Computed values

When CsK2Au3Bi2 in R-3m is calculated with r²SCAN, the volume of the unit cell (hexagonal axes, Z = 3) is 797.5 Å³.
When Ba2ZrTiO6 in P4/mmm is calculated with r²SCAN, the unit-cell volume (10 atoms) is 138.7 Å³.